{"formula": "Zr3IrCu2Zn3", "sg": "P-62m", "xc": "r2SCAN meta-GGA", "unit cell volume [Å³]": 145.9, "number of formula units Z": 1, "volume per atom [Å³]": 16.21}
{"formula": "CaAgAl2", "sg": "R-3m", "xc": "GGA-PBEsol", "unit cell volume (hexagonal axes) [Å³]": 711.7, "number of formula units Z": 9}
{"formula": "monoclinic LiPF6 (lithium hexafluorophosphate)", "sg": "#14", "xc": "r²SCAN+rVV10", "unit cell volume (Z = 4) [Å³]": 351.0, "volume per atom [Å³]": 10.97}
{"formula": "monoclinic CaMnO6RuSr", "sg": "#4", "xc": "r²SCAN+U", "unit cell volume [Å³]": 231.8, "number of formula units Z": 2, "volume per atom [Å³]": 11.59}
{"formula": "trigonal ordered Ba0.5Sr0.5Si4O9", "sg": "#149", "xc": "SevenNet-0 (machine-learned potential)", "unit cell volume (28 atoms) [Å³]": 349.7}
{"formula": "OsSb2", "sg": "Pnnm", "xc": "r2SCAN meta-GGA", "unit cell volume (6 atoms) [Å³]": 130.3}
{"formula": "LaIr", "sg": "C2/m", "xc": "AM05", "unit cell volume [Å³]": 236.8, "number of formula units Z": 4, "volume per atom [Å³]": 29.61}
{"formula": "cubic AlPt4Ta", "sg": "#216", "xc": "r²SCAN+rVV10", "unit cell volume [Å³]": 390.5, "number of atoms in the cell": 24, "volume per atom [Å³]": 16.27}